formula	space group	system	method	smaller of the magnetic-ion shares of the valence and conduction band edge states in DMFT, taken as 0 when no gap exists or a wide band sets it [%]	electronic heat capacity coefficient by DMFT [mJ/(mol K²)]
Ti2VC3	P-3m1	double counting: fixed, bands: r2scan, kelvin: 600	r²SCAN+DMFT at 600 K with a fixed double counting	0.00	5.58
Ti3CS	Cmcm	-	PBEsol+DMFT at 600 K with a fixed double counting	0.00	6.5